MgZrO3 in R3c by HSE06 with independent particles, at 193 nm -> birefringence at 193 nm, if that lies below the direct gap, on HSE06's bands 0.112, refractive index at 193 nm, if that lies below the direct gap, on HSE06's bands 2.57